Computed values

## As2 Co1 Cu1 Pd2 (P-4m2)
AM05 results
density of electronic states g(E) within roughly 0.2 eV on either side of the Fermi level: 0.756 states/eV per atom
spin polarization near the Fermi level: 10.83 %
largest local magnetic moment (spin contribution): 0.446 Bohr magnetons

## CdSb2 (I4122)
DFT-LDA results
density of electronic states g(E) within roughly 0.2 eV on either side of the Fermi level: 0.125 states/eV per atom
arithmetic mean of the Voigt and Reuss shear moduli: 14.61 GPa
Young's modulus E in the Hill approximation: 39.05 GPa
C11: 42.68 GPa
C12: 35.97 GPa
C13: 35.29 GPa

## Co2 Mn2 Ni3 (Cmmm)
BEEF-vdW results
remark: not the ground state
density of electronic states g(E) within roughly 0.2 eV on either side of the Fermi level: 0.880 states/eV per atom
spin polarization near the Fermi level: -23.63 %
largest local magnetic moment (spin contribution): 3.174 Bohr magnetons

## Bi1 Br2 I1 (P6<sub>3</sub>/mmc)
TASK results
remark: doubtful
density of electronic states g(E) within roughly 0.2 eV on either side of the Fermi level: 0.810 states/eV per atom

## As3 Nb1 Sc2 (I4/mmm)
GGA-PBEsol results
density of electronic states g(E) within roughly 0.2 eV on either side of the Fermi level: 0.553 states/eV per atom

## C1 Si4 Sn1 (Imm2)
r²SCAN results
density of electronic states g(E) within roughly 0.2 eV on either side of the Fermi level: 0.115 states/eV per atom

## neptunium (Np) (P4/nmm)
r2SCAN+SOC results
density of electronic states g(E) within roughly 0.2 eV on either side of the Fermi level: 2.173 states/eV per atom

## Co3 Si5 W1 (I-4m2)
r²SCAN results
density of electronic states g(E) within roughly 0.2 eV on either side of the Fermi level: 0.262 states/eV per atom
arithmetic mean of the Voigt and Reuss shear moduli: 94.46 GPa
Young's modulus E in the Hill approximation: 245.9 GPa
C11: 353.6 GPa
C12: 118.8 GPa
C13: 153.6 GPa

## Cu7Ge (Fm-3m), +0.75% shear strain between [110] and [001]
r²SCAN results
density of electronic states g(E) within roughly 0.2 eV on either side of the Fermi level: 0.256 states/eV per atom
strain energy: 0.189 meV/atom
shear stress: 0.675 GPa

## Cd1 Mg2 (C2/c)
GGA-PBEsol results
density of electronic states g(E) within roughly 0.2 eV on either side of the Fermi level: 0.313 states/eV per atom
ħω_p (directional average): 6.668 eV
orientation-averaged ρλ product: 11.85 10⁻¹⁶ Ω m²

## Al1 Ge1 Ta1 (I4mm)
MS-B86bl results
density of electronic states g(E) within roughly 0.2 eV on either side of the Fermi level: 0.809 states/eV per atom
mean Fermi velocity ⟨v<sub>F</sub>⟩: 3.703 10⁵ m/s

## Mo1 N1 Zr2 (Immm)
GGA-PBEsol results
density of electronic states g(E) within roughly 0.2 eV on either side of the Fermi level: 0.720 states/eV per atom
mean Fermi velocity ⟨v<sub>F</sub>⟩: 3.097 10⁵ m/s

## C5 Mo2 Si3 (R3m), ε<sub>biax</sub> = +1% in the (0001) plane
GGA-PBEsol results
density of electronic states g(E) within roughly 0.2 eV on either side of the Fermi level: 0.360 states/eV per atom
strain energy: 3.099 meV/atom
⟨σ<sub>∥</sub>⟩ (tension positive): 4.252 GPa

## Hf2ZrTiN4 (C2/m), -1.5% biaxial strain in the (100) plane
r²SCAN results
density of electronic states g(E) within roughly 0.2 eV on either side of the Fermi level: 0.349 states/eV per atom
strain energy: 8.210 meV/atom
⟨σ<sub>∥</sub>⟩ (tension positive): -7.766 GPa

## As1 Cu2 S4 Zn1 (I-42m)
HSE results
density of electronic states g(E) within roughly 0.2 eV on either side of the Fermi level: 0.307 states/eV per atom

## C1 Ta1 Zr3 (Pm-3m), lattice parameters set to Ti<sub>3</sub>TaC values
LDA+SOC results
density of electronic states g(E) within roughly 0.2 eV on either side of the Fermi level: 0.661 states/eV per atom